When BaAg5Se4 [Immm] is calculated with r²SCAN+rVV10, the elastic constant (C11) is 86.6 GPa, the elastic constant (C12) is 63.9 GPa, the elastic constant (C13) is 33.1 GPa, the elastic constant (C22) is 91.9 GPa, the elastic constant (C23) is 40.3 GPa and the elastic constant (C33) is 61.8 GPa.